Computed values

Compound & Space group & Theory & Total spin moment [μB/formula unit] \\
\hline
BaB4Se7 & Pmn21 & r2SCAN & 0.00 \\
LiHg5 & P-62m & r2SCAN & 0.00 \\
tetragonal Y$_{2}$Rh$_{2}$In & P4/mbm, #127 & r2SCAN & 0.00 \\
VCu & Cmme & r2SCAN & 0.00 \\